Calculated properties

Calculations on N₈Si₃Zr₃ in C2 with GGA-PBE yield a unit-cell volume of 338.7 Å³ and a number of atoms in the cell of 28.

Calculations on CsHf₆O₁₃Rb in Cm with r²SCAN yield a unit-cell volume (Z = 2) of 661.5 Å³.

Calculations on TaW in Cmmm with MACE-MPA-0 (machine-learned potential) yield a unit-cell volume (Z = 2) of 67.95 Å³.

With r²SCAN, we obtain for GaN₄Sc₃ in C2/c a unit-cell volume of 349.6 Å³ and a number of formula units Z of 4.

With r²SCAN, we obtain for AgCu₃ in P4/nmm a unit-cell volume of 103.7 Å³, a number of formula units Z of 2 and a volume per atom of 12.97 Å³.

Calculations on Cs₂Hg₂Te₃ in C2/m with PET-OMAD-S (machine-learned potential) (remark: doubtful: it relaxed to a cell whose proportions differ from the given one's by over 8%) yield a unit-cell volume of 569.9 Å³ and a number of formula units Z of 2.

Calculations on lutetium oxybromide (LuOBr) in P4/nmm with r2SCAN+rVV10 yield a unit-cell volume (6 atoms) of 116.3 Å³.

Calculations on CSi₃ in P3m1 with GFN1-xTB (tight binding) yield a unit-cell volume of 65.15 Å³, a number of formula units Z of 1 and a volume per atom of 16.29 Å³.

Calculations on SmZn₃ in Pnma with r²SCAN yield a unit-cell volume (Z = 4) of 299.2 Å³.

Calculations on Nb2Al in P63/mmc with GGA-PBEsol yield a unit-cell volume (Z = 2) of 101.0 Å³ and a volume per atom of 16.83 Å³.

Calculations on AuCl₄In in C2/m with PBE+D3 yield a unit-cell volume of 319.5 Å³ and a number of atoms in the cell of 12.

With GGA-PBE, we obtain for Al₂As₃In in I-4m2 a unit-cell volume (12 atoms) of 304.6 Å³.

Calculations on Ac₅RbSe₈ in I-4 with r2SCAN+rVV10 yield a unit-cell volume (28 atoms) of 836.4 Å³.

With PET-OMAD-S (machine-learned potential), we obtain for BiIrTi in F-43m a unit-cell volume (Z = 4) of 242.7 Å³.

Calculations on Al₃As₂GaSb₂ in Amm2 with LC-ωPBE yield a unit-cell volume (16 atoms) of 398.0 Å³ and a volume per atom of 24.87 Å³.

With GGA-PBEsol, we obtain for AlGaO₄Zn in R3m a unit-cell volume (hexagonal axes) of 217.2 Å³ and a number of formula units Z of 3.

Calculations on O₇SbY₃ in Cmcm with r²SCAN yield a unit-cell volume of 581.2 Å³ and a number of atoms in the cell of 44.

Calculations on AuIn2Bi in R3m with r²SCAN yield a unit-cell volume (hexagonal axes, Z = 3) of 321.5 Å³ and a volume per atom of 26.79 Å³.

Calculations on GeSi4O2S4 in I-4m2 with r²SCAN yield a unit-cell volume (Z = 2) of 502.9 Å³ and a volume per atom of 22.86 Å³.

With r²SCAN, we obtain for YScInN3 in Imm2 a unit-cell volume (12 atoms) of 155.6 Å³.

Calculations on Bi₆CaIn₈ in R-3 with r2SCAN+rVV10 yield a unit-cell volume (hexagonal axes) of 1446 Å³ and a number of atoms in the cell of 45.

Calculations on Hg₃Se₂SnTe₂ in P4/mmm with r²SCAN yield a unit-cell volume of 215.2 Å³ and a number of atoms in the cell of 8.

Calculations on AuCu3-type Bi₃La with GGA-PBEsol yield a unit-cell volume of 120.5 Å³ and a number of atoms in the cell of 4.

Calculations on CoOTe in P4/nmm with OFR2 yield a unit-cell volume (6 atoms) of 103.5 Å³ and a volume per atom of 17.26 Å³.

With r²SCAN, we obtain for Cu₂La₄O₅Se₂ in P-4m2 a unit-cell volume of 238.4 Å³ and a number of formula units Z of 1.

With GGA-PBEsol, we obtain for ZrTiWN3 in P3m1 a unit-cell volume of 61.75 Å³ and a number of atoms in the cell of 6.

Calculations on Al₂Ga₃P₃Sb₂ in Imm2 with HSE06 yield a unit-cell volume of 471.7 Å³ and a number of formula units Z of 2.

Calculations on AlAs₅Ga₆Sb₂ in Cm with GGA-PBE yield a unit-cell volume (28 atoms) of 713.0 Å³ and a volume per atom of 25.46 Å³.

Calculations on Cu₃HgI₃Te in R3m with r²SCAN yield a unit-cell volume (hexagonal axes, 24 atoms) of 713.8 Å³.

With GGA-PBEsol, we obtain for AgGeNS in C2/c a unit-cell volume of 624.1 Å³, a number of formula units Z of 8 and a volume per atom of 19.50 Å³.

With PBEsol+U, we obtain for copper silver selenide (AgCuSe) in Cmcm a unit-cell volume of 229.9 Å³ and a number of formula units Z of 4.

With PET-OMAD-S (machine-learned potential), we obtain for rock-salt indium antimonide in Fm-3m a unit-cell volume of 219.5 Å³ and a number of atoms in the cell of 8.